compound & space group & case & theory & remark & result \\
\hline
Y4PAsBiSb & P2/m & - & r2SCAN & - & lowest optical phonon at the zone centre (negative if imaginary) 73.23 cm⁻¹ \\
AlRhZrO5 & P2_1/c & - & r2SCAN & - & volume 10.4 Å³/atom \\
Zr4C3O & Cmmm & - & r2SCAN & - & electron phonon coupling lambda 0.40; three lowest branches share of lambda 14 %; superconducting temperature 0.63 K; superconducting temperature anisotropic 0.68 K; superconducting temperature by McMillan's formula 0.75 K; superconducting temperature by Allen and Dynes formula 0.76 K \\
Mn2Ga5 & P4/mbm & inner-shell 2p electrons of Ga atoms, reference: gallium, in space group 64 & r2SCAN & - & binding energy from the Fermi level 1116.45 eV; binding energy shift 0.05 eV; initial state part of the shift 0.06 eV; screening part of the shift -0.01 eV \\
Ca3Mn(SO4)2(OH)6·3H2O & P6_3/mmc & - & r2SCAN+U and HSE06 & - & static permittivity 6.2 \\
ZrO2/crystalline Ta3ZrN4 interface & - & - & r2SCAN with HSE06 band edges & a learned potential made the glass; doubtful & hole barrier 3.632 eV \\
SnSiP2 & I-42d & - & r2SCAN+D3(BJ) & doubtful: it includes the strain energy of another functional's geometry & energy of formation 0.05 eV/atom \\
CoSi2/O-terminated diamond(111) & - & - & r2SCAN & - & interface energy -5.11 J/m² \\